{"compound": "Ni3Ti2NaSb3", "space_group": "Imm2, #44", "method": "r2SCAN", "formation enthalpy [eV atom⁻¹]": -0.58}
{"compound": "Pt2Ni5O10", "space_group": "C2/m, #12", "method": "r2SCAN+U", "formation enthalpy [eV atom⁻¹]": -0.94}
{"compound": "CoPS", "space_group": "P2_13, #198", "method": "r2SCAN", "formation enthalpy [eV atom⁻¹]": -0.59}
{"compound": "SnCuBa", "space_group": "P4/nmm, #129", "method": "PBE", "formation enthalpy [eV atom⁻¹]": -0.39}